DFT results

Crystal; Space group; Theory; Mass density [g cm⁻³]; Energy relative to competing phases [meV/atom]; Cohesive energy per atom [eV/atom]
GdY2Sc3O6(O2)3; P1; r²SCAN; 5.16; 74; 6.37